DFT results

Task: estimate the DFT-r2SCAN result for cubic Ni4Zn3Ge in #229.
Answer: density 8.96 g/cm³, energy above competing phases 18 meV/atom, cohesive energy 3.58 eV/atom and states at Fermi level 0.50 per eV per atom